First-principles data

r²SCAN with HSE06 band edges predicts that Hg on Cu's site in wurtzite-stannite Cu2HgGeS4 [Pmn21] (in the growth that favours it most) (remark: further charges may be stable) has a defect formation energy ΔHD,q (q = +1, EF = EV) of -0.16 eV and a defect formation energy ΔHD,q (q = 0, EF = EV) of 1.01 eV.